| formula | theory | dopant drive-in distance [nm] | Rs [Ω/sq] | dopant profile abruptness at the junction [nm/decade] | electrically active impurity concentration at the surface [10¹⁹ cm⁻³] |
|---|---|---|---|---|---|
| 40 nm of Si with 5×10²⁰ cm⁻³ P on 1×10¹⁸ cm⁻³ B, after 0.001 s at 1210 °C | PBEsol | 3.02 | 124 | 0.458 | 35.8 |